Computed values

1. AlB2P2As [I-4m2]: PET-OMAD-S (machine-learned potential) conventional cell volume 179.3 Å³, number of formula units Z 2
2. D024 HfPd3 [P63/mmc]: BLYP cell volume (16 atoms) 272.0 Å³, volume per atom 17.00 Å³
3. AlGaO3 [Pm-3m]: DFT (PBE) unit cell volume 49.47 Å³, number of atoms in the cell 5
4. AgH2OCl [Pmma]: r2SCAN meta-GGA cell volume V (10 atoms) 138.5 Å³, volume per atom 13.85 Å³